Simulation summary

According to r²SCAN+U, Ni4Ta2O9 [P-3c1, no. 165] (at 300 K) has a frequency below which heat is carried (50%) of 59 cm-1 and a frequency below which heat is carried (90%) of 121 cm-1.

According to r2SCAN meta-GGA, delafossite LaCuO2 (at 600 K) has a frequency below which heat is carried (50%) of 38 cm-1 and a frequency below which heat is carried (90%) of 114 cm-1.

According to r2SCAN meta-GGA, Ba2Cd(BO3)2 [C2/m] (at 300 K) has a frequency below which heat is carried (50%) of 47 cm-1 and a frequency below which heat is carried (90%) of 189 cm-1.

According to r2SCAN meta-GGA, NaCuO2 [C2/m] (at 600 K) has a frequency below which heat is carried (50%) of 121 cm-1 and a frequency below which heat is carried (90%) of 294 cm-1.